{"formula": "TaCo2Al3", "sg": "P4/mmm", "xc": "r²SCAN", "cell volume (Z = 1) [Å³]": 77.76}
{"formula": "SrCuMg30O32", "sg": "No. 123", "xc": "r2SCAN+U", "cell volume (64 atoms) [Å³]": 613.8}
{"formula": "YCuO2", "sg": "No. 13", "xc": "r²SCAN", "cell volume [Å³]": 115.5, "number of formula units Z": 2}
{"formula": "Nb2CAs MAX phase", "sg": "P63/mmc", "xc": "HSE", "cell volume [Å³]": 112.8, "number of formula units Z": 2}
{"formula": "Ba3Zr2Os2O12", "sg": "No. 115", "xc": "r²SCAN", "cell volume (Z = 1) [Å³]": 268.3}
{"formula": "infinite-layer CaCoO2", "sg": "No. 123", "xc": "MACE-MPA-0 (machine-learned potential)", "cell volume (Z = 1) [Å³]": 49.26}
{"formula": "Zn6S3Se2Te", "sg": "P31m", "xc": "GGA-PBEsol", "cell volume [Å³]": 259.3, "number of formula units Z": 1}
{"formula": "Cu3(PO4)2", "sg": "P21/c", "xc": "r2SCAN+U", "cell volume (26 atoms) [Å³]": 273.8}
{"formula": "CrFe2V2Si3", "sg": "No. 72", "xc": "GGA-PBE", "cell volume (32 atoms) [Å³]": 387.2}
{"formula": "InGaO3", "sg": "No. 194", "xc": "rSCAN", "cell volume [Å³]": 116.2, "number of atoms in the cell": 10}
{"formula": "B2 PdCu", "xc": "OFR2", "cell volume (2 atoms) [Å³]": 26.00, "volume per atom [Å³]": 13.00}
{"formula": "Ga4PAsSb2", "sg": "No. 8", "xc": "GGA-PBEsol", "cell volume [Å³]": 398.0, "number of atoms in the cell": 16}
{"formula": "Hf2PdP2", "sg": "No. 194", "xc": "r²SCAN", "cell volume [Å³]": 169.3, "number of atoms in the cell": 10, "volume per atom [Å³]": 16.93}
{"formula": "Cu4Ti3O8", "sg": "No. 13", "xc": "r²SCAN", "cell volume [Å³]": 359.7, "number of atoms in the cell": 30}
{"formula": "Sr9In4", "sg": "I4/m", "xc": "r²SCAN", "cell volume (Z = 2) [Å³]": 1044}
{"formula": "IrMnS4", "sg": "No. 14", "xc": "DFT-LDA", "cell volume (12 atoms) [Å³]": 164.1}